Simulation summary

Crystal & Space group & Functional & Result \\
\hline
Th7Rh3 & P63mc & r²SCAN+D4 & conventional cell volume 538.8 Å³; number of formula units Z 2 \\
AlB3N4 & Pmm2 & PBE+D3(BJ) & conventional cell volume (Z = 1) 79.32 Å³ \\
rock-salt PbSe & Fm-3m & LDA & conventional cell volume 216.4 Å³; number of atoms in the cell 8 \\
KInTe$_{2}$ & I4/mcm, No. 140 & r²SCANh & conventional cell volume 561.6 Å³; number of atoms in the cell 16 \\
TiIr$_{3}$SiGe & P$\bar{6}$m2, No. 187 & MACE-MPA-0 (machine-learned potential) & conventional cell volume 86.02 Å³; number of atoms in the cell 6 \\
CaBe2Ge2-type YIr$_{2}$Si$_{2}$ & - & r2SCAN & conventional cell volume 165.7 Å³; number of formula units Z 2 \\
FeOsSi$_{2}$ & P2$_{1}$, No. 4 & r2SCAN & conventional cell volume (Z = 2) 99.28 Å³; volume per atom 12.41 Å³ \\
SrZr$_{3}$O$_{6}$ & P4/mmm, No. 123 & PBEsol+U & conventional cell volume 137.2 Å³; number of formula units Z 1 \\
MgGe2O5 & Pbam & SevenNet-0 (machine-learned potential) & conventional cell volume (Z = 4) 334.2 Å³ \\
Ba$_{2}$ZrSnO$_{6}$ & P4/mmm, No. 123 & PBE & conventional cell volume 148.3 Å³; number of atoms in the cell 10; volume per atom 14.83 Å³ \\
Ba$_{2}$CaSbBr$_{2}$Cl & P4/mmm, No. 123 & PBEsol & conventional cell volume 270.1 Å³; number of formula units Z 1 \\
alpha-Si3N4 & P31c & PET-OMAD-S (machine-learned potential) & conventional cell volume (Z = 4) 295.1 Å³; volume per atom 10.54 Å³ \\
Cd$_{3}$ZnHgSeTe$_{4}$ & Pm, No. 6 & PBEsol & conventional cell volume 632.9 Å³; number of formula units Z 2 \\
Ca$_{2}$ZnO$_{3}$ & P2$_{1}$/m, No. 11 & PBEsol & conventional cell volume 146.0 Å³; number of formula units Z 2 \\
Pb$_{2}$MgNb$_{2}$O$_{10}$ & P2$_{1}$, No. 4 & r2SCAN & conventional cell volume 374.4 Å³; number of formula units Z 2 \\
InSb & I-4m2 & PBE & conventional cell volume 146.6 Å³; number of atoms in the cell 4; volume per atom 36.64 Å³ \\
UCo$_{2}$B$_{2}$ & I4/mmm, No. 139 & r2SCAN & conventional cell volume 115.1 Å³; number of formula units Z 2; volume per atom 11.51 Å³ \\
In$_{4}$GaP$_{3}$As$_{2}$ & R3m, No. 160 & PBEsol & conventional cell volume (hexagonal axes) 762.5 Å³; number of atoms in the cell 30 \\
ZnCd$_{3}$Se$_{4}$ & P$\bar{4}$3m, No. 215 & PBEsol & conventional cell volume 213.3 Å³; number of atoms in the cell 8 \\
MgCl2 & Ibam & MACE-MPA-0+D3(BJ) (machine-learned potential) & conventional cell volume 334.9 Å³; number of atoms in the cell 12 \\
RbTaO$_{3}$ & R3m, No. 160 & r2SCAN & conventional cell volume (hexagonal axes) 199.0 Å³; number of atoms in the cell 15 \\
YWN$_{3}$ & R3c, No. 161 & r2SCAN & conventional cell volume (hexagonal axes, Z = 6) 366.7 Å³; volume per atom 12.22 Å³ \\
CsKAgSb & Ama2, No. 40 & r2SCAN & conventional cell volume 622.0 Å³; number of formula units Z 4 \\
CuGaSi$_{2}$ & I4/mmm, No. 139 & r2SCAN & conventional cell volume 249.1 Å³; number of formula units Z 4; volume per atom 15.57 Å³ \\
K$_{2}$NaMnBr$_{5}$ & Cmc2$_{1}$, No. 36 & r²SCAN+U+rVV10 & conventional cell volume 1069 Å³; number of formula units Z 4 \\
MnFe$_{3}$ & I4/mmm, No. 139 & r2SCAN & conventional cell volume 98.24 Å³; number of formula units Z 2; volume per atom 12.28 Å³ \\
Hf$_{5}$Si$_{3}$ & I4/mcm, No. 140 & r2SCAN & conventional cell volume 583.7 Å³; number of atoms in the cell 32; volume per atom 18.24 Å³ \\
LiAgMgZn$_{3}$Al$_{2}$O$_{8}$ & P2, No. 3 & r2SCAN & conventional cell volume (16 atoms) 185.6 Å³; volume per atom 11.60 Å³ \\
Cr$_{2}$(SO$_{4}$)$_{3}$ & R$\bar{3}$, No. 148 & r²SCAN+D4 & conventional cell volume (hexagonal axes) 1247 Å³; number of atoms in the cell 102; volume per atom 12.23 Å³ \\
Ge$_{3}$Si$_{4}$C$_{5}$ & P3m1, No. 156 & PBEsol & conventional cell volume (Z = 1) 149.6 Å³ \\
GaB$_{2}$P$_{3}$ & P3m1, No. 156 & PBEsol & conventional cell volume (6 atoms) 84.80 Å³ \\
ZrSe$_{3}$ & P2$_{1}$/m, No. 11 & HSE06 & conventional cell volume (Z = 2) 203.0 Å³; volume per atom 25.38 Å³ \\